First-principles data

Formula  Symmetry  Case  Method  Remark  Result
Pb2PtO6  Pnnm  temperature: 300  Boltzmann equation in r2SCAN  without scattering by electrons  lattice thermal conductivity (κ_xx + κ_yy + κ_zz)/3 at room temperature in r2SCAN 7.3 W m-1 K-1; smallest eigenvalue of the κ_L tensor at room temperature (r2SCAN-BTE) 6.09 W m-1 K-1; lattice thermal conductivity anisotropy ratio κ_max/κ_min at room temperature (BTE, r2SCAN) 1.32
MoWMgN4  R3m, rhombohedral  temperature: 300  Boltzmann equation in r2SCAN  -  lattice thermal conductivity (κ_xx + κ_yy + κ_zz)/3 at room temperature in r2SCAN 74.6 W m-1 K-1; smallest eigenvalue of the κ_L tensor at room temperature (r2SCAN-BTE) 23.29 W m-1 K-1; lattice thermal conductivity anisotropy ratio κ_max/κ_min at room temperature (BTE, r2SCAN) 4.30; mean relative phonon linewidth at room temperature (BTE, r2SCAN) 0.36 %; proportion of κ_L due to wave-like phonon tunnelling at room temperature (Boltzmann equation, r2SCAN) 0.11 %